[DFT-r2SCAN] Ag15InAl4 in P4/mmm: density of electronic states at εF = 0.28 per eV per atom
[r2SCAN+U] CaCuO2 in P21/m: Cu quadrupolar coupling constant CQ (absolute value) = 53.7 MHz, Cu NQR frequency ν_NQR (highest line) = 27.4 MHz
[rVV10] Ti2ZrMoS8 in P2/m, monoclinic: near-Fermi-level density of states (DOS, window half-width ≈ 0.4 eV) = 0.421 states/eV per atom, near-EF spin polarization = 6.36 %, maximum site-projected spin moment = 0.564 μB
[r2SCAN+rVV10] Ba2GaSbAs in P2_1/m, monoclinic: stiffness matrix element C46 = -3.8 GPa
[DFT-r2SCAN] AgCu2PS4 in I-42m, tetragonal: bulk modulus K = 78 GPa
[r2SCAN+rVV10 shifted to the HSE06 gap] Sr2MnAs2 in Ibam, orthorhombic: calculated absorption threshold measured from the band-gap energy = 0.11 eV, direct absorption onset at α = 10 μm⁻¹ = 2.19 eV, α at 589 nm (direct transitions only) = 4.6 per μm, theoretical maximum power conversion efficiency of a 0.5 μm thick solar cell from direct absorption = 23.8 %
[DFT-r2SCAN] Rb2Cu(H2P2O7)2·2H2O in P-1, (010) surface, ending in half a plane of O over H: surface relaxation Δz of the outer O atoms (relative to the slab center, outward positive) = -0.28 Å
[DFT-r2SCAN] Sc2CuSi3 in Fmmm: lightness (L*) = 79, CIE a* = 1, b* value = 6, C*ab = 6